DFT results

[the bands' velocities (r2SCAN, with PBEsol's spin-orbit correction)] Hf3GaN (space group Cmcm): plasma energy in r2SCAN, with any correction for spin-orbit coupling = 4.02 eV